[r2SCAN] Pr2Co15Al2 (space group R-3m): bulk elastic modulus = 143 GPa